Simulation summary

We ran vdW-DF-C09 on TaRh₂Ga (I4/mmm) and found that its conventional cell volume is 117.2 Å³ and its number of formula units Z is 2.